Simulation summary

TaSeAt in F-43m by hybrid DFT (HSE06) → sizes of the largest moments within atomic spheres (Ta) 0.29 μB
Cr5(PO4)4 in P-1 by hybrid DFT (HSE06) → sizes of the largest moments within atomic spheres (Cr) 3.12 μB
Cs4ReO5 in I4 by hybrid DFT (HSE06) → sizes of the largest moments within atomic spheres (Re) 0.36 μB
CaYbInS4 in Pnma by hybrid DFT (HSE06) → sizes of the largest moments within atomic spheres (Yb) 0.97 μB